First-principles data

* Ti2CrNa2S6 [C2/m, No. 12]: r2SCAN net magnetization 0.36 μB per atom
* LiSnO(AsO4) [C2/c]: r²SCAN shifted to the HSE06 gap n_∞ 1.74, electronic dielectric constant 3.03, real refractive index (589 nm) 1.77, double refraction at long wavelengths 0.049, birefringence at 589 nm 0.050, Abbe number 44
* Cs2WBr4F2 [C2/m]: r²SCAN+U+rVV10 average Cs Bader charge 0.87 e, average W Bader charge 2.20 e, average Br Bader charge -0.62 e, average F Bader charge -0.74 e
* ZrPt2Ge [Cmcm, No. 63]: r2SCAN DOS at the Fermi level 0.42 per eV per atom